Simulation summary

Q: What does r2SCAN+rVV10 give for Al2Te5 (space group I4/m, #87) (at a temperature of 600 K)?
A: The lattice thermal conductivity (a) is 1.3 W/(m K), the lattice thermal conductivity (b) is 1.3 W/(m K) and the lattice thermal conductivity (c) is 2.0 W/(m K).

Task: estimate the r2SCAN+U result for Mn5Ti(PO4)6 (space group P1, #1).
Answer: bulk over shear modulus 2.41, longitudinal sound speed 7.77 km/s, transverse sound speed 4.02 km/s, mean sound speed 4.50 km/s, Debye temperature 582 K and minimum lattice thermal conductivity 1.7 W/(m K)

Task: estimate the r2SCAN's bands fitted to HSE06's (with spin-orbit coupling) result for Ag2AuSn5P6 (space group I-42m) (temperature: 900, bands: hse06, carriers: electrons, doping: 19).
Answer: band gap of the bands used, in HSE06 with spin-orbit coupling 0.95 eV

Q: What does SevenNet-l3i5 (machine-learned potential) give for Pb2SnSTe2 (space group P-3m1)?
A: The bulk modulus is 41 GPa.

Task: estimate the r2SCAN meta-GGA result for LiAgS4O14 (space group P-1).
Answer: mean Bader charge (Li) 0.93 e, mean Bader charge (Ag) 1.30 e, mean Bader charge (S) 3.97 e and mean Bader charge (O) -1.29 e

Task: estimate the r2SCAN+rVV10 result for ZrSn2Cl8 (space group C2/m, #12).
Answer: field gradient Vzz (Zr) -9.16 ×10²¹ V/m², field gradient's asymmetry (Zr) 0.27, quadrupole coupling size (Zr) 39.0 MHz, highest NQR line (Zr) 11.5 MHz, field gradient Vzz (Sn) -9.60 ×10²¹ V/m² and field gradient's asymmetry (Sn) 0.96

Task: estimate the r2SCAN meta-GGA result for Zr2MoPd (space group P4/mmm).
Answer: lowest optical phonon at the zone centre (negative if imaginary) 92.64 cm⁻¹

Q: What does r2SCAN+rVV10 give for the Fm-3m NiSi2 (111)/Fm-3m DyH2 (111) interface?
A: The work of separation is 2.96 J/m², the shortest distance across is 2.89 Å and the contact potential is 1.48 eV.

Task: estimate the r2SCAN meta-GGA result for WRe3Be8 (space group P3m1, #156).
Answer: mean interband ε2 from 800 to 2500 nm 40

Task: estimate the r2SCAN meta-GGA result for Cs2Al2Sb2O7 (space group P-3m1) (at 600 K).
Answer: median speed (heat carriers along the worst direction) 1.5 km/s and median lifetime (heat carriers along the worst direction) 4.1 ps

Task: estimate the HSE06 hybrid DFT result for MgSe2 (space group Pnnm, #58).
Answer: calculated band gap 2.08 eV

Task: estimate the r2SCAN meta-GGA result for HfTiAu4 (space group P4/mmm, #123).
Answer: sizes of spin moments (with spin-orbit coupling, Ti) 0.65 μB and net spin moment (with spin-orbit coupling) 0.70 μB per formula unit

Q: What does PBE0 give for SnGe2SiTe8 (space group P-4, #81)?
A: The calculated band gap is 1.86 eV.

Q: What does r2SCAN meta-GGA give for Ca5Zn2Bi (space group I4/mcm)?
A: The net spin moment (with spin-orbit coupling) is 1.34 μB per formula unit.

Task: estimate the Boltzmann equation in PET-MAD, on a structure that the potential relaxed and DFT didn't result for Cu2ZnTiTe4 (space group P-42m, #111) (temperature: 300).
Answer: mean lattice thermal conductivity at 300 K by the Boltzmann equation in a learned potential 2.80 W/(m K), lattice thermal conductivity in its best direction at 300 K by the Boltzmann equation in a learned potential 3.79 W/(m K), lattice thermal conductivity in its worst direction at 300 K by the Boltzmann equation in a learned potential 0.81 W/(m K), ratio of the best direction's lattice thermal conductivity to the worst's at 300 K by the Boltzmann equation in a learned potential 4.66, mean lattice thermal conductivity with one isotope of each element at 300 K by the Boltzmann equation in a learned potential 2.83 W/(m K) and mean width of the phonons, as a share of their frequency, at 300 K by the Boltzmann equation in a learned potential 2.42 %

Q: What does r2SCAN meta-GGA give for CaMgAu4 (space group C2/m, #12)?
A: The mean Bader basin volume (Ca) is 12.6 Å³, the mean Bader basin volume (Mg) is 5.7 Å³ and the mean Bader basin volume (Au) is 25.0 Å³.